| crystal | symmetry | case | theory | result | experiment |
|---|---|---|---|---|---|
| Rb2PdBr2Cl2 | Cmmm | - | HSE06 hybrid DFT | calculated minimum vertical gap between the valence and conduction bands 2.72 eV; calculated electronic band gap Eg with SOC included 2.66 eV | - |
| orthorhombic Cd2NpO8Rh | Cmmm, no. 65 | - | HSE06 hybrid DFT | calculated minimum vertical gap between the valence and conduction bands 1.92 eV | - |
| rhombohedral BiCrO3 | R3c, no. 161 | - | HSE06 hybrid DFT | calculated minimum vertical gap between the valence and conduction bands 3.74 eV | - |
| cubic La2O3 | Ia-3 | - | HSEsol | calculated minimum vertical gap between the valence and conduction bands 5.01 eV | La2O3 (C-form, Ia-3): optical gap 5.6 eV (film, onset of strong absorption, UV absorption edge) |
| triclinic Hf16O33 | P1, no. 1 | spin-paired calculation | r2SCAN+rVV10 | calculated minimum vertical gap between the valence and conduction bands 4.43 eV | - |
| orthorhombic CdO2Sr | Pnma, no. 62 | - | r2SCAN meta-GGA | calculated minimum vertical gap between the valence and conduction bands 1.28 eV | - |
| monoclinic HfO6PdSr2 | P21/c, no. 14 | - | GW (G₀W₀@r2SCAN) | calculated minimum vertical gap between the valence and conduction bands 3.20 eV; VBM quasiparticle weight Z 0.74; quasiparticle weight at the conduction band minimum 0.76; calculated electronic band gap Eg with SOC included 3.16 eV; calculated lowest direct energy gap with spin–orbit effects 3.19 eV | - |
| cubic Ca2O7Ta2 | Fd-3m, no. 227 | - | HSE06 hybrid DFT | calculated minimum vertical gap between the valence and conduction bands 3.85 eV; calculated electronic band gap Eg with SOC included 3.80 eV; mass per unit volume 6.48 g/cm^3; energy relative to competing phases 14 meV atom⁻¹ | - |
| orthorhombic Na2O7Si2Zn2 | Ama2, no. 40 | - | r2SCANh | calculated minimum vertical gap between the valence and conduction bands 5.33 eV; mass per unit volume 3.60 g/cm^3; energy relative to competing phases -4 meV atom⁻¹ | - |
| monoclinic F8Fe2Zr | C2/m, no. 12 | - | HSE06 hybrid DFT | calculated minimum vertical gap between the valence and conduction bands 3.76 eV | - |
| cubic CdCs2F6Ni | Fm-3m, no. 225 | - | HSE06 hybrid DFT | calculated minimum vertical gap between the valence and conduction bands 5.63 eV | - |
| triclinic AlF8Pb2Tl | P-1, no. 2 | - | HSE06 hybrid DFT | calculated minimum vertical gap between the valence and conduction bands 5.33 eV; calculated electronic band gap Eg with SOC included 5.08 eV; calculated lowest direct energy gap with spin–orbit effects 5.08 eV | - |